With r2SCAN meta-GGA, we obtain for NaPdHg intermetallic (space group Imma) a states at the Fermi level per eV per atom of its element (Pd 4d) of 0.17 and a states at the Fermi level per eV per atom of its element (Hg 5d) of 0.016.
With r2SCAN meta-GGA, we obtain for Sr2Au7Ge (strontium gold germanide) (space group P-4m2) a states at the Fermi level per eV per atom of its element (Sr 4d) of 0.27, a states at the Fermi level per eV per atom of its element (Au 5d) of 0.083, a states at the Fermi level per eV per atom of its element (Ge 4s) of 0.042 and a states at the Fermi level per eV per atom of its element (Ge 4p) of 0.72.